Calculated properties

## Cu2InAlO4 [C2/m]
PBE+U results
cell volume V: 197.4 Å³
number of atoms in the cell: 16